Calculated properties

crystal & theory & valence band offset ΔE$_{v}$ (positive if lower in the substrate) [eV] & conduction band offset ΔE$_{c}$ (positive if lower in the substrate) [eV] \\
\hline
boron suboxide (10$\bar{1}$1) (R$\bar{3}$m) with a NbBO$_{4}$(110) (I4$_{1}$/amd) overlayer & r2SCAN+rVV10 with HSE06 band edges & -2.36 & -0.86 \\